Simulation summary

r2SCAN predicts that Ca2Pb3(AsO4)3Cl (space group P63/m) has a quadrupole coupling size (Cl) of 0.125 MHz and a highest NQR line (Cl) of 0.063 MHz.
r²SCAN+U+rVV10 predicts that RbMnBr3 (space group P63/mmc) has a quadrupole coupling size (Mn) of 2.21 MHz, a highest NQR line (Mn) of 0.662 MHz, a field gradient Vzz (Br) of -11.3 ×10²¹ V/m², a field gradient's asymmetry (Br) of 0.55, a quadrupole coupling size (Br) of 84.3 MHz and a highest NQR line (Br) of 44.3 MHz.
r²SCAN+rVV10 predicts that C₆H₁₂Cl₂CuN₄O₄ (space group No. 14) has a quadrupole coupling size (Cl) of 3.74 MHz and a highest NQR line (Cl) of 1.95 MHz.
r²SCAN+U gives IrPtCoO₆ (space group No. 163) a quadrupole coupling size (O) of 5.96 MHz and a highest NQR line (O) of 1.73 MHz.
r2SCAN gives Mg2Au4ZnGe (space group R-3m) a quadrupole coupling size (Zn) of 0.354 MHz, a highest NQR line (Zn) of 0.106 MHz, a field gradient Vzz (Ge) of 0.95 ×10²¹ V/m², a field gradient's asymmetry (Ge) of 0.00, a quadrupole coupling size (Ge) of 4.49 MHz and a highest NQR line (Ge) of 0.748 MHz.
r2SCAN gives GaNi₈Ge₂ (space group No. 12) a quadrupole coupling size (Ge) of 30.8 MHz and a highest NQR line (Ge) of 4.88 MHz.
r²SCAN+rVV10 gives Cs₂AsBr₅ (space group No. 107) a quadrupole coupling size (As) of 42.9 MHz and a highest NQR line (As) of 21.5 MHz.
r²SCAN+U gives VInF₄ (space group No. 15) a quadrupole coupling size (V) of 9.79 MHz and a highest NQR line (V) of 2.04 MHz.
r²SCAN+rVV10 predicts that C35H33NO4S (space group P1) has a quadrupole coupling size (S) of 6.31 MHz and a highest NQR line (S) of 3.16 MHz.
r²SCAN+rVV10 gives Mg(NO₃)₂·2H₂O (space group No. 14) a quadrupole coupling size (N) of 0.296 MHz and a highest NQR line (N) of 0.293 MHz.
r²SCAN+rVV10 predicts that AlBiO₃ (space group No. 148) has a quadrupole coupling size (Al) of 1.44 MHz, a highest NQR line (Al) of 0.433 MHz, a field gradient Vzz (O) of 7.96 ×10²¹ V/m², a field gradient's asymmetry (O) of 0.42, a quadrupole coupling size (O) of 4.92 MHz and a highest NQR line (O) of 1.43 MHz.
r²SCAN+U gives MoNpCa₂O₆ (space group No. 14) a quadrupole coupling size (Mo) of 0.754 MHz and a highest NQR line (Mo) of 0.212 MHz.